DFT results

Q: What does DFT-LDA give for a 2D sheet of Bi2Se2Te (bilayer, parallel stacking, Se over Se)?
A: The binding energy of the two layers is 0.128 J/m².

Q: What does PBEsol+DMFT at 600 K, paramagnetic give for Ba3Mo2N2O5 (I4/mmm, #139) (double counting: following, kelvin: 600)?
A: The paramagnet's gap by DMFT is 0.0 eV, the mass enhancement by DMFT is 2.2, the electronic heat capacity coefficient γ by DMFT, per formula unit is 14.0 mJ/(mol K²), the paramagnet's largest lasting local moment along one axis by DMFT is 0.5 μB and the largest instantaneous local moment along one axis by DMFT is 1.66 μB.

Task: estimate the r²SCAN result for Al2LiLu (Fm-3m, #225).
Answer: volume 19.1 Å³/atom

Task: estimate the r2SCAN+rVV10 result for Bi2I9Tl3 (P-3m1, #164).
Answer: hole mass in the heaviest direction 1.66 mₑ, holes' distance to the next band at their edge 0.13 eV, electrons' least distance to the next band, among the states near their edge 0.63 eV and holes' least distance to the next band, among the states near their edge 0.00 eV

Task: estimate the r2SCAN+rVV10 result for lithium gallium hydride (I-4, #82).
Answer: energy above competing phases 34 meV/atom

Task: estimate the DFT-LDA result for GaPt (P2_13, #198) (constrained to the PtAl lattice).
Answer: density of states within about 0.2 eV of the Fermi level 0.196 states/eV per atom

Q: What does GGA-PBEsol give for Al2Ge2Sr (P-3m1, #164) (remark: doubtful)?
A: The resistivity at 300 K is 69.3 μΩ cm.

Q: What does GGA-PBE give for ErPt2Si (Pnma, #62) (remark: 4f moments left out)?
A: The magnetic moment is 0.00 μB/atom.